Calculated properties

Compound & Symmetry & Functional & Result \\
\hline
CoTaB2 & Pnma, #62 & DFT (r2SCAN) & unit cell volume 150.2 Å³; number of formula units Z 4 \\
CaB2GeO6 & R-3, #148 & DFT (r2SCAN) & unit cell volume (hexagonal axes, Z = 3) 300.1 Å³; volume per atom 10.00 Å³ \\
GaRh3Sr2 & R-3m, #166 & DFT (r2SCAN) & volume of the unit cell (hexagonal axes, Z = 3) 344.2 Å³; volume per atom 19.12 Å³ \\
Bi4Ba4O11 & P-1, #2 & DFT (r2SCAN) & unit cell volume 335.0 Å³; number of atoms in the cell 19; volume per atom 17.63 Å³ \\
MoCo3N4 & P-43m, #215 & DFT (r2SCAN) & unit-cell volume (8 atoms) 86.80 Å³ \\
CdCu2Ge3S8 & P-4, #81 & DFT (r2SCAN) & cell volume (14 atoms) 297.4 Å³ \\
TaRuFeTl & F-43m & r2SCAN+rVV10 & unit-cell volume (16 atoms) 245.9 Å³ \\
Fe2BiTiO6 & R3, #146 & DFT (PBEsol) & cell volume (hexagonal axes) 338.0 Å³; number of formula units Z 3 \\
Si5Ge6C & Pm, #6 & DFT (r2SCAN) & unit cell volume 235.7 Å³; number of formula units Z 1 \\
MoNpNa2O6 & P21/c, #14 & DFT (r2SCAN) & cell volume V (20 atoms) 254.4 Å³; volume per atom 12.72 Å³ \\
Al3InO6 & Cm, #8 & DFT (PBE) & unit cell volume 217.7 Å³; number of formula units Z 2 \\
ScNi4Sb2 & P42/mnm & DFT (r2SCAN) & volume of the conventional unit cell 213.4 Å³; number of atoms in the cell 14 \\
Sc4PdAg3 & P4/mmm & DFT (PBEsol) & cell volume 150.9 Å³; number of atoms in the cell 8; volume per atom 18.86 Å³ \\
GaAlBP3 & P3m1 & PET-OMAD-S (machine-learned potential) & volume of the conventional unit cell (Z = 1) 103.4 Å³ \\
W2MgCaO8 & I-4, #82 & DFT (r2SCAN) & volume of the conventional unit cell 287.1 Å³; number of atoms in the cell 24; volume per atom 11.96 Å³ \\
Zn3Cu2Au4 & C2/m, #12 & PET-OMAD-S (machine-learned potential) & cell volume 263.4 Å³; number of formula units Z 2 \\